- Cu₉S₈ (#225): DFT-r2SCAN reflectance (450 nm) 17 %, reflectance (550 nm) 26 %, reflectance (633 nm) 43 %, reflectance (650 nm) 50 %
- Na3SbO3 (I-43m), O vacancy: r2SCAN with HSE06 band edges (remark: further charges may be stable) zero phonon line (electron capture at charge +1) 2.24 eV, relaxation energy (electron capture at charge +1) 0.54 eV, mean phonon energy (electron capture at charge +1) 53 meV, lower bound on the Huang Rhys factor (electron capture at charge +1) 10.2, classical barrier to nonradiative capture (electron capture at charge +1) 1.36 eV, emission peak if radiative (electron capture at charge +1) 1.71 eV
- Ba4Cu3SnO9 (Pm-3n): DFT-r2SCAN vibrational free energy (50 K) 48 meV/atom, vibrational free energy (100 K) 46 meV/atom, vibrational free energy (200 K) 33 meV/atom, vibrational free energy (298 K) 11 meV/atom, vibrational free energy (600 K) -97 meV/atom, vibrational free energy (1000 K) -297 meV/atom
- Cu2MnO4 (Fdd2): r2SCAN+U energy above hull 210 meV/atom, density 5.26 g/cm³
- Li2ZnSiO4 (Pmn21), (120) surface, ending in Li over O, Zn, half a plane of O and LiO: DFT-r2SCAN outer atoms move out from slab middle (Li) -0.08 Å
- Rb₂PtSe₂ (#71), temperature: 300: Boltzmann equation in r2SCAN+rVV10 mean lattice thermal conductivity at 300 K by the Boltzmann equation in r2SCAN 2.72 W/(m K), lattice thermal conductivity in its worst direction at 300 K by the Boltzmann equation in r2SCAN 1.47 W/(m K), ratio of the best direction's lattice thermal conductivity to the worst's at 300 K by the Boltzmann equation in r2SCAN 3.43, mean width of the phonons, as a share of their frequency, at 300 K by the Boltzmann equation in r2SCAN 1.83 %, share of the lattice thermal conductivity that is tunnelling between modes at 300 K by the Boltzmann equation in r2SCAN 2.57 %
- Hf₂S(0001) [P6₃/mmc] with a Mo₃Ge(111) [Pm-3n] overlayer: r2SCAN+rVV10 work of separation 4.63 J/m², shortest distance across 2.65 Å, contact potential 0.108 eV
- LaYb3S6 (P21/m), (100) surface, ending in S over YbS: r2SCAN+rVV10 tensile surface stress averaged over directions 0.3 N/m
- Ni₃Ag₅ (#65): DFT-r2SCAN density 10.1 g/cm³
- GeSi₅ (#21), +1.5% biaxial strain in the (001) plane: DFT-PBEsol energy relative to the unstrained cell 4.493 meV/atom, mean in-plane stress, positive in tension 2.331 GPa
- PrEuTiO₄ (#4): r2SCAN+U density 6.88 g/cm³, energy above competing phases 30 meV/atom
- RaYb₂F₈ (#12): DFT-r2SCAN site moments (Yb) 0.97 μB